DFT results

formula; symmetry; measured; functional; computed band gap Eg [eV]
β-vanadia; #11; V2O5 (Pmmn): band gap = 2.2 eV (indirect); HSE06; 2.89